Computed values

1. triclinic TbWO4Br (space group No. 2): r2SCAN meta-GGA electron effective mass me* at 16° to [1−11] 1.3 m₀, effective electron mass at 19° to the a* axis 1.7 m₀, electron effective mass me* at 4° to [011] 1.9 m₀
2. tetragonal RbBa2Zr2N4F (space group No. 139): HSE06 hybrid DFT theoretical energy gap 2.18 eV
3. monoclinic Mg2Hg2TeSe3 (space group No. 5), gap: HSE06, wavelength: 1064, thickness: 500: r2SCAN meta-GGA theoretical Kane energy EP of the lowest direct interband transition 2.95 eV
4. orthorhombic SrCaZn2 (space group No. 38): r2SCAN meta-GGA strontium 4d density of states at the Fermi energy per eV per strontium atom 1.02, calcium 3d density of states at the Fermi energy per eV per calcium atom 0.68, zinc 3d density of states at the Fermi energy per eV per zinc atom 0.006
5. monoclinic B3PAsSb (space group No. 8), ε = +1.6% along [100], all other strain components zero: DD-RSH-CAM theoretical energy gap 1.16 eV
6. orthorhombic ScZrGe4 (space group No. 38): r2SCAN meta-GGA average Bader volume per Sc atom 11.2 Å3, average Bader volume per Zr atom 14.6 Å3, average Bader volume per Ge atom 21.0 Å3
7. monoclinic Cs2Ce2MgSe6 (space group No. 12): r²SCAN + SOC energy separation of the spin-split valence bands 0.00 meV, spin-splitting coefficient αVB 0.00 eV Å, CB spin splitting 0.00 meV, CB spin-splitting coefficient α 0.00 eV Å
8. tetragonal MgW2Ir3 (space group No. 123): r2SCAN meta-GGA ρλ product along the least favorable axis 10.6 ×10⁻¹⁶ Ω m²
9. Hf2N2S (space group Immm): HSE06 hybrid DFT a-axis lattice thermal conductivity at room temperature (BTE, HSE06) 20.23 W/mK, phononic thermal conductivity κph parallel to the crystallographic b axis at room temperature from the BTE at the HSE06 level 18.65 W/mK, HSE06 lattice thermal conductivity κ_lat in the c direction at room temperature from the phonon Boltzmann equation 8.45 W/mK, Λ at κ_cum/κL = 0.5 (HSE06 phonon BTE, 300 K) 72.7 nm, average isotopically pure lattice thermal conductivity at room temperature (BTE, HSE06) 15.89 W/mK, fractional four-phonon scattering rate Γ4/Γ_tot of heat-carrying phonons at room temperature from the HSE06 Boltzmann transport equation (BTE) 10.9 %
10. monoclinic In8Ga2Sn (space group No. 12): r2SCAN meta-GGA average net Bader charge per In atom 0.06 e, average net Bader charge per Ga atom -0.19 e, average net Bader charge per Sn atom -0.13 e
11. tetragonal CuGaGeTe4 (space group No. 82): r²SCAN and r²SCAN+rVV10 refractive index for light polarized perpendicular to the c axis 3.614, n (E ∥ c) 3.585
12. hexagonal NdTb (space group No. 187): r2SCAN meta-GGA (remark: 4f moments left out) site magnetic moment (max.) 0.21 μB, magnetization 0.00 T, absolute value of the spin polarization at EF 0.00 %, E(lowest non-FM order) − E(FM) -8 meV per magnetic atom
13. tetragonal Sc2PdGa2 (space group No. 127): r2SCAN meta-GGA Re εr at 633 nm wavelength 3.2, imaginary permittivity ε″ at 633 nm 19
14. monoclinic Ag3BiSe4 (space group No. 12), (42-1) face: r2SCAN meta-GGA surface energy γ 0.35 J/m2
15. tetragonal FeCo2Ni (space group No. 119): HSE12 net magnetization 1.97 μ_B/atom
16. rhombohedral CdZn6Se7 (space group No. 160): DFT (PBEsol) E_form -0.64 eV per atom
17. HP2-SiS2 (space group P21/c), Si on S's site, site 4e at 0.41 0.14 0.58: HSE06 hybrid DFT charge-state transition level (+2/+1) referenced to the VBM 0.97 eV, charge-state transition level (+2/+1) under the CBM 2.89 eV, charge-state transition level (+1/0) referenced to the VBM 1.22 eV, charge-state transition level (+1/0) under the CBM 2.64 eV, charge-state transition level (0/−1) referenced to the VBM 2.87 eV, charge-state transition level (0/−1) under the CBM 0.99 eV
18. cubic sodium tetracyanoborate (space group No. 227): r2SCAN meta-GGA density of states effective mass for electrons 7.6 m₀, conduction band effective density of states Nc at room temperature 5.3e+20 cm^-3, splitting between the lowest and second-lowest conduction bands 0.00 eV, effective mass of a hole (m*h) 30 m₀, effective hole mass for density of states calculations 44 m₀, effective DOS Nv (T = 300 K) 7.2e+21 cm^-3
19. a-HfSiO4/largely disordered LaW interface, interfacial oxygen 4.5 nm⁻²: r2SCAN meta-GGA (remark: a learned potential made the glass) electrode work function (WF) after interface cleavage 2.614 eV
20. triclinic AgAlBrCl3 (space group No. 1): r²SCAN+rVV10 convex hull distance ΔE_hull 49 meV atom⁻¹, cohesion energy 3.39 eV per atom, calculated density 3.21 g/cm3
21. hexagonal Ba4Ru2O9 (space group No. 194): r2SCAN meta-GGA atomic volume 16.8 Å3/atom
22. Heusler Ni2MnSi: r2SCAN meta-GGA g(EF) 0.50 per eV per atom
23. cubic ZnCr2Te4 (space group No. 227), neutral V(Zn), periodic cell with 28 atoms: DFT (PBEsol) near-Fermi-level density of states (DOS, window half-width ≈ 0.4 eV) 0.306 states/eV per atom, spin polarization around the Fermi energy 50.95 %, total magnetization of the cell 22.51 μB, maximum local spin moment 3.000 μB
24. Pd3Zn2O8 (space group C2/m): DFT (PBEsol) E_form -0.74 eV per atom